DFT results

| formula | theory | remark | result |
|---|---|---|---|
| I41/amd TiO2(101) on P-3m1 La2O3(0001) | r2SCAN+rVV10 | - | work per unit area to separate the interface into two free surfaces 1.71 J/m^2; shortest interfacial contact distance 1.82 Å; potential step due to the interface dipole 1.66 eV |
| Fm-3m YH2(111) on P63mc BeO(11-20) | r2SCAN+rVV10 | this method failed a lab check: work of separation | work per unit area to separate the interface into two free surfaces 1.22 J/m^2 |